1. Pd3Pb2Te2 (No. 59): r²SCAN unit-cell volume (14 atoms) 342.9 Å³